Simulation summary

Q: What does PET-OMat-S (machine-learned potential) give for Y2NiZnO6 (C2/m)?
A: The lowest optical phonon at the zone centre (negative if imaginary) is 56.13 cm⁻¹.

Task: estimate the r2SCAN result for ordered In0.75Ga0.25N (P-4m2).
Answer: lowest optical phonon at the zone centre (negative if imaginary) 93.61 cm⁻¹, mean lattice thermal conductivity at 300 K 65.72 W/(m K), lattice thermal conductivity across the c axis at 300 K 70.60 W/(m K), lattice thermal conductivity along the c axis at 300 K 55.96 W/(m K) and mean lattice thermal conductivity at 300 K with a single isotope of each element 67.31 W/(m K)

Task: estimate the LDA result for AlInGa2As3Sb (Amm2) (+4.5% biaxial strain in the (001) plane).
Answer: lowest optical phonon at the zone centre (negative if imaginary) 34.93 cm⁻¹

Q: What does PBEsol give for wurtzite ZnSe (uniaxial strain ε = +1% along [11-20])?
A: The lowest optical phonon at the zone centre (negative if imaginary) is 54.82 cm⁻¹.

Q: What does r2SCAN give for Sr2AlNbO6 (I4/m) (remark: doubtful)?
A: The lowest optical phonon at the zone centre (negative if imaginary) is 43.63 cm⁻¹, the mean electronic relative permittivity is 4.237 and the long-wavelength refractive index (mean over directions) is 2.058.

Q: What does SevenNet-l3i5 (machine-learned potential) give for K2HfTaO6 (Fm-3m)?
A: The lowest optical phonon at the zone centre (negative if imaginary) is 133.0 cm⁻¹.

Q: What does PET-OMat-S (machine-learned potential) give for ordered Ga0.5Al0.5Sb (Pmm2)?
A: The lowest optical phonon at the zone centre (negative if imaginary) is 45.18 cm⁻¹.

Q: What does r2SCAN give for Y2O2Te (I4/mmm) (at 2.5 GPa)?
A: The lowest optical phonon at the zone centre (negative if imaginary) is 77.03 cm⁻¹, the mean lattice thermal conductivity at 300 K is 6.972 W/(m K), the lattice thermal conductivity across the c axis at 300 K is 8.859 W/(m K) and the mean lattice thermal conductivity at 300 K with a single isotope of each element is 7.037 W/(m K).

Q: What does PET-OMat-S (machine-learned potential) give for OsPdBi (F-43m)?
A: The lowest optical phonon at the zone centre (negative if imaginary) is 138.1 cm⁻¹.

Task: estimate the PBEsol result for TaMoPt6 (P-6m2).
Answer: lowest optical phonon at the zone centre (negative if imaginary) 79.07 cm⁻¹, resistivity from phonons at 300 K (in the basal plane) 21.66 μΩ cm, resistivity from phonons at 300 K (along c) 63.34 μΩ cm, electron-phonon coupling constant λ 0.312 and electrons' mean free path at 300 K 7.214 nm

Task: estimate the r2SCAN result for BeCdSi2As4 (I-4).
Answer: lowest optical phonon at the zone centre (negative if imaginary) 78.52 cm⁻¹, mean lattice thermal conductivity at 300 K 16.63 W/(m K), lattice thermal conductivity across the c axis at 300 K 17.30 W/(m K), lattice thermal conductivity along the c axis at 300 K 15.29 W/(m K) and mean lattice thermal conductivity at 300 K with a single isotope of each element 17.08 W/(m K)

Q: What does PBEsol give for KN3 (R-3m) (+4.5% shear deformation between [1-100] and [11-20])?
A: The lowest optical phonon at the zone centre (negative if imaginary) is 125.0 cm⁻¹, the mean electronic relative permittivity is 2.228 and the long-wavelength refractive index (mean over directions) is 1.493.
Experimentally, unstrained KN3 (I4/mcm) has an electronic permittivity of 2.3.